Task: estimate the r2SCAN result for orthorhombic BaPtZn (#62).
Answer: colour parameter L* 76, a* 8, CIE 1976 b* coordinate 9 and chroma (C*ab) 12

Task: estimate the r2SCAN result for LaGa5 (I4/mmm).
Answer: colour parameter L* 82, a* 2, CIE 1976 b* coordinate 1 and chroma (C*ab) 3

Task: estimate the r2SCAN+rVV10 result for tetragonal Ba2Pd3AuSb4 (#115).
Answer: colour parameter L* 69, a* 7, CIE 1976 b* coordinate 3 and chroma (C*ab) 8

Task: estimate the r2SCAN result for 4H-BaRhO3 (#194).
Answer: colour parameter L* 54, a* -3, CIE 1976 b* coordinate 4 and chroma (C*ab) 5

Task: estimate the r2SCAN result for orthorhombic Sc2MgRh2 (#71).
Answer: colour parameter L* 76, a* 1, CIE 1976 b* coordinate 1 and chroma (C*ab) 2

Task: estimate the r2SCAN result for tetragonal LaNi2GaGe (#129).
Answer: colour parameter L* 76, a* 2, CIE 1976 b* coordinate 9 and chroma (C*ab) 9

Q: What does r2SCAN give for Mg12CuIn3 (P4/mmm)?
A: The colour parameter L* is 93, the a* is 3, the CIE 1976 b* coordinate is 0.00 and the chroma (C*ab) is 3.

Q: What does r2SCAN give for Mg5Pd3 (I4/mcm)?
A: The colour parameter L* is 87, the a* is 0.00, the CIE 1976 b* coordinate is 12 and the chroma (C*ab) is 12.

Task: estimate the r2SCAN result for rhombohedral Ba2Pt6BSb (#166).
Answer: colour parameter L* 79, a* -2, CIE 1976 b* coordinate 7 and chroma (C*ab) 7

Task: estimate the r2SCAN result for tetragonal Ba3Co4Si16 (#139).
Answer: colour parameter L* 77, a* 0.00, CIE 1976 b* coordinate 2 and chroma (C*ab) 2

Task: estimate the r2SCAN result for tetragonal Mg2ZrRh4Sn (#123).
Answer: colour parameter L* 77, a* -1, CIE 1976 b* coordinate 2 and chroma (C*ab) 3

Q: What does r2SCAN give for tetragonal Ca2RhIn8 (#123)?
A: The colour parameter L* is 90, the a* is -3, the CIE 1976 b* coordinate is 3 and the chroma (C*ab) is 4.

Task: estimate the r2SCAN result for rhombohedral Y3Ag2Zn7 (#166).
Answer: colour parameter L* 79, a* 7, CIE 1976 b* coordinate 23 and chroma (C*ab) 24

Task: estimate the r2SCAN result for cubic PdCuAuZn (#216).
Answer: colour parameter L* 83, a* 1, CIE 1976 b* coordinate 13 and chroma (C*ab) 13

Task: estimate the r2SCAN result for trigonal Ti3ZnCN (#164).
Answer: colour parameter L* 76, a* 2, CIE 1976 b* coordinate -2 and chroma (C*ab) 3

Task: estimate the r2SCAN result for tetragonal CaCoPN (#129).
Answer: colour parameter L* 61, a* -5, CIE 1976 b* coordinate -2 and chroma (C*ab) 6

Q: What does r2SCAN give for cubic TmH2 (#225)?
A: The colour parameter L* is 44, the a* is -14, the CIE 1976 b* coordinate is -26 and the chroma (C*ab) is 29.

Q: What does r2SCAN give for tetragonal Ba4Hg3Tl (#139)?
A: The colour parameter L* is 84, the a* is 0.00, the CIE 1976 b* coordinate is -1 and the chroma (C*ab) is 1.

Task: estimate the r2SCAN result for orthorhombic NdIr2B2 (#70).
Answer: colour parameter L* 68, a* 0.00, CIE 1976 b* coordinate -5 and chroma (C*ab) 5

Q: What does r2SCAN give for tetragonal Zr5Rh4Pd (#123)?
A: The colour parameter L* is 71, the a* is 11, the CIE 1976 b* coordinate is 13 and the chroma (C*ab) is 17.

Q: What does r2SCAN give for tetragonal Ir2Pt (#139)?
A: The colour parameter L* is 89, the a* is 1, the CIE 1976 b* coordinate is 0.00 and the chroma (C*ab) is 1.

Q: What does r2SCAN give for tetragonal UB4 (#127)?
A: The colour parameter L* is 73, the a* is 3, the CIE 1976 b* coordinate is 6 and the chroma (C*ab) is 6.

Task: estimate the r2SCAN result for rhombohedral Ti2Be17 (#166).
Answer: colour parameter L* 76, a* 0.00, CIE 1976 b* coordinate 2 and chroma (C*ab) 2

Task: estimate the r2SCAN result for orthorhombic Sr2Zn2Si3 (#63).
Answer: colour parameter L* 76, a* -2, CIE 1976 b* coordinate -4 and chroma (C*ab) 4